r²SCAN run on Ba4Sm2Cu2O9 in P-4n2 finished: mean-field ordering temperature excluding 4f moments = 434 K, θCW without 4f moments = -344 K, bandwidth of the spin-wave dispersion = 371 meV, maximum magnon velocity = 200 km s⁻¹